According to DFT-r2SCAN, Ti₃Mn₂Pd [No. 123] has a permittivity at 633 nm (ε1) of 11 and a permittivity at 633 nm (ε2) of 28.
According to DFT-r2SCAN, CaMgPt₂ [No. 47] has a permittivity at 633 nm (ε1) of -14 and a permittivity at 633 nm (ε2) of 15.
At the DFT-r2SCAN level, Ba₂SrGe₆ [No. 71] shows a permittivity at 633 nm (ε1) of 12 and a permittivity at 633 nm (ε2) of 12.
According to DFT-r2SCAN, Mn₃B₄ [No. 71] has a permittivity at 633 nm (ε1) of 1.1 and a permittivity at 633 nm (ε2) of 20.
At the DFT-r2SCAN level, Sc2Rh5SnSi2 [P4/mbm] shows a permittivity at 633 nm (ε1) of 6.7 and a permittivity at 633 nm (ε2) of 15.
According to DFT-r2SCAN, Y2IrAu [P4/mmm] has a permittivity at 633 nm (ε1) of -3.3 and a permittivity at 633 nm (ε2) of 7.5.
According to DFT-r2SCAN, ScAuGaAl [No. 47] has a permittivity at 633 nm (ε1) of -4.5 and a permittivity at 633 nm (ε2) of 20.
At the DFT-r2SCAN level, Y₃CoGa₃Sn₂ [No. 189] shows a permittivity at 633 nm (ε1) of 11 and a permittivity at 633 nm (ε2) of 25.